Calculated properties

formula; space group; functional; remark; result
V2O5; P4/n; r²SCAN+U; -; "volume of the unit cell 177.0 Å³; number of atoms in the cell 14"
NbCdI4; C2/m; rev-vdW-DF2; -; "volume of the conventional unit cell 403.6 Å³; number of atoms in the cell 12; volume per atom 33.63 Å³"
O6 Pb1 Sn2 Sr1; P4mm; DFT-PBE; -; "unit-cell volume 140.5 Å³; number of atoms in the cell 10"
LuOF; P21/c; rev-vdW-DF2; -; "cell volume 159.8 Å³; number of atoms in the cell 12"
Fe1 Mn1 Ni2; Pmmm; MEAM (force field); not the ground state; "cell volume 46.40 Å³; number of atoms in the cell 4"
Cd1 Np1 O4; Cmmm; DFT-r2SCAN; -; "unit cell volume 168.5 Å³; number of atoms in the cell 12; volume per atom 14.04 Å³"
Ga1 Sb2 Sc1; Cmcm; r²SCAN+rVV10; -; cell volume V (16 atoms) 388.6 Å³
CeB6 (cerium hexaboride); Pm-3m; rev-vdW-DF2; -; "volume of the conventional unit cell 69.30 Å³; number of formula units Z 1"
Al1 As2 B1; P-4m2; DFT-PBE; -; "unit cell volume 74.19 Å³; number of formula units Z 1; volume per atom 18.55 Å³"
C1 S3 Sc4; I4/mmm; DFT-r2SCAN; -; "unit cell volume 266.4 Å³; number of atoms in the cell 16"
Al1 B4 W1; Immm; DFT-r2SCAN; -; conventional cell volume (Z = 2) 102.7 Å³
Ca1 O8 Sr1 Y4; F-43m; DFT-HSE06; -; "unit-cell volume 906.3 Å³; number of formula units Z 4; volume per atom 16.18 Å³"
CaAl2ZrO6; R32; DFT-PBEsol; -; cell volume V (hexagonal axes, 30 atoms) 294.1 Å³
Bi1 I1 O2 Ra1; Cmcm; r²SCAN+rVV10; -; cell volume (20 atoms) 524.2 Å³
CdZn3Te4; Cm; PET-OMat-S (machine-learned potential); -; "volume of the conventional unit cell 498.4 Å³; number of atoms in the cell 16"
Co5 Mo1 Ni1 Ti1; Pmm2; PET-OMat-S (machine-learned potential); -; "unit cell volume 93.63 Å³; number of formula units Z 1; volume per atom 11.70 Å³"
B1 Mg1 Na1 O3; C2/c; DFT-PBE; -; "unit-cell volume 248.2 Å³; number of formula units Z 4"
As1 Ge1 Te2 Ti2; P-4m2; r²SCAN+D3(BJ); -; "volume of the unit cell (6 atoms) 127.3 Å³; volume per atom 21.22 Å³"
Bi2 Cl1 Lu1 O4; P4/mmm; DFT-PBE; -; "unit cell volume (8 atoms) 138.0 Å³; volume per atom 17.25 Å³"
Hf1 Hg1 Se2; R-3m; r²SCAN+rVV10; -; "volume of the conventional unit cell (hexagonal axes, 12 atoms) 321.2 Å³; volume per atom 26.77 Å³"
Al3 Pt1; Cmcm; PET-OMAD-S (machine-learned potential); -; "volume of the unit cell 239.7 Å³; number of atoms in the cell 16"
H2 S1 Se1 Y2; P-3m1; vdW-DF3-opt2; -; "unit cell volume 93.82 Å³; number of formula units Z 1"
Ni8Ge; I4/mmm; r²SCAN+rVV10; -; "unit cell volume 191.7 Å³; number of atoms in the cell 18; volume per atom 10.65 Å³"
O8 Si3 Zr1; Cmmm; DFT-PBEsol; -; "cell volume (24 atoms) 217.3 Å³; volume per atom 9.054 Å³"